Task: estimate the DFT-r2SCAN result for TiIrZn (P-3m1, trigonal).
Answer: modulus of elasticity in shear 60.3 GPa, Young's modulus E 164 GPa, transverse contraction ratio 0.36, volumetric mass density 11.6 g cm⁻³, bulk modulus −V(∂P/∂V) 193 GPa and universal anisotropy index A^U 4.4

Task: estimate the DFT-r2SCAN result for FeWO3F3 (R3, rhombohedral).
Answer: modulus of elasticity in shear 45 GPa and Young's modulus E 89 GPa

Q: What does DFT-r2SCAN give for Ba2RuO2Se2 (C2/m, monoclinic)?
A: The modulus of elasticity in shear is 28.7 GPa, the Young's modulus E is 73.4 GPa, the transverse contraction ratio is 0.28, the volumetric mass density is 6.04 g cm⁻³, the bulk modulus −V(∂P/∂V) is 53.2 GPa and the universal anisotropy index A^U is 0.50.

Q: What does r2SCAN+rVV10 give for Sr2SnS4 (Cmmm, orthorhombic)?
A: The modulus of elasticity in shear is 25.9 GPa, the Young's modulus E is 64.9 GPa, the transverse contraction ratio is 0.26, the volumetric mass density is 3.49 g cm⁻³, the bulk modulus −V(∂P/∂V) is 44.0 GPa and the universal anisotropy index A^U is 0.38.
Experiment gives Sr2SnS4 (orthorhombic) a density of 3.66 g/cm³ (alternative orthorhombic cell, X-ray density).

Task: estimate the DFT-r2SCAN result for BaSr2Ca (Fm-3m, cubic).
Answer: modulus of elasticity in shear 8.0 GPa, Young's modulus E 19.7 GPa, transverse contraction ratio 0.23, volumetric mass density 2.72 g cm⁻³, bulk modulus −V(∂P/∂V) 12.2 GPa and universal anisotropy index A^U 2.7

Q: What does DFT-r2SCAN give for Ca3WO6 (C2/m, monoclinic)?
A: The modulus of elasticity in shear is 57.7 GPa, the Young's modulus E is 151 GPa, the transverse contraction ratio is 0.31, the volumetric mass density is 5.08 g cm⁻³, the bulk modulus −V(∂P/∂V) is 128 GPa and the universal anisotropy index A^U is 1.4.

Task: estimate the DFT-r2SCAN result for HfZrPt (Pnma).
Answer: modulus of elasticity in shear 42.8 GPa, Young's modulus E 117 GPa, transverse contraction ratio 0.36, volumetric mass density 12.5 g cm⁻³, bulk modulus −V(∂P/∂V) 137 GPa and universal anisotropy index A^U 0.89

Task: estimate the r2SCAN+rVV10 result for CuIn5Se4S4 (P-42m, tetragonal).
Answer: modulus of elasticity in shear 18.8 GPa, Young's modulus E 48.6 GPa, transverse contraction ratio 0.29, volumetric mass density 4.98 g cm⁻³, bulk modulus −V(∂P/∂V) 38.9 GPa and universal anisotropy index A^U 1.3

Task: estimate the DFT-r2SCAN result for TaWSi4 (C2/m).
Answer: modulus of elasticity in shear 176 GPa, Young's modulus E 413 GPa, transverse contraction ratio 0.17, volumetric mass density 9.47 g cm⁻³, bulk modulus −V(∂P/∂V) 210 GPa and universal anisotropy index A^U 0.57

Q: What does r2SCAN+rVV10 give for NaSn2Sb2 (R3m, rhombohedral)?
A: The modulus of elasticity in shear is 11 GPa and the Young's modulus E is 29 GPa.

Q: What does r2SCAN+rVV10 give for MgSnAsP (Cc)?
A: The modulus of elasticity in shear is 26.7 GPa, the Young's modulus E is 69.6 GPa, the transverse contraction ratio is 0.31, the volumetric mass density is 3.97 g cm⁻³, the bulk modulus −V(∂P/∂V) is 59.5 GPa and the universal anisotropy index A^U is 0.81.

Q: What does DFT-r2SCAN give for ScPdGa (Pnma, orthorhombic)?
A: The modulus of elasticity in shear is 36 GPa and the Young's modulus E is 97 GPa.

Task: estimate the DFT-r2SCAN result for UNi2B2C (I4/mmm).
Answer: modulus of elasticity in shear 88.6 GPa, Young's modulus E 231 GPa, transverse contraction ratio 0.31, volumetric mass density 10 g cm⁻³, bulk modulus −V(∂P/∂V) 197 GPa and universal anisotropy index A^U 0.27

Q: What does r2SCAN+U give for FeV2O6 (C2/m, monoclinic)?
A: The modulus of elasticity in shear is 38.3 GPa, the Young's modulus E is 93.3 GPa, the transverse contraction ratio is 0.22, the volumetric mass density is 4.13 g cm⁻³, the bulk modulus −V(∂P/∂V) is 23.5 GPa and the universal anisotropy index A^U is 6.5.

Task: estimate the r2SCAN+U result for ZnFe5O8 (I-4m2, tetragonal).
Answer: modulus of elasticity in shear 68.7 GPa, Young's modulus E 183 GPa, transverse contraction ratio 0.33, volumetric mass density 5.16 g cm⁻³, bulk modulus −V(∂P/∂V) 181 GPa and universal anisotropy index A^U 0.66

Q: What does DFT-r2SCAN give for BaMgGa (P4/nmm, tetragonal)?
A: The modulus of elasticity in shear is 16.9 GPa, the Young's modulus E is 41.9 GPa, the transverse contraction ratio is 0.24, the volumetric mass density is 4.18 g cm⁻³, the bulk modulus −V(∂P/∂V) is 26.1 GPa and the universal anisotropy index A^U is 0.56.